PET-OMAD-S+D3(BJ) (machine-learned potential) predicts that Sr$_3$Ca$_3$As$_4$Bi$_2$ [P$\bar{6}$2m] has a cell volume (12 atoms) of 348.1 Å³.

DFT (r2SCAN) gives Ba$_2$SnTiO$_6$ [Pmm2] a cell volume (10 atoms) of 135.7 Å³.

r2SCAN+D3(BJ) gives ScNbO$_4$ [C2/m] a cell volume (24 atoms) of 326.7 Å³ and a volume per atom of 13.61 Å³.

DFT (r2SCAN) gives Sc2AlN3 [I4/mmm] a cell volume of 126.6 Å³ and a number of atoms in the cell of 12.

MS2 gives AuCdCuZn [F$\bar{4}$3m] a cell volume of 243.6 Å³ and a number of formula units Z of 4.

DFT (r2SCAN) predicts that BaAg2BS4 [I-42m] has a cell volume of 329.4 Å³ and a number of atoms in the cell of 16.

DFT-PBEsol predicts that RbCoGaF6 [P312] has a cell volume of 145.9 Å³, a number of formula units Z of 1 and a volume per atom of 16.21 Å³.

r2SCAN+rVV10 predicts that AgBi$_2$GaO$_5$ [P4/nmm] has a cell volume (Z = 2) of 262.4 Å³.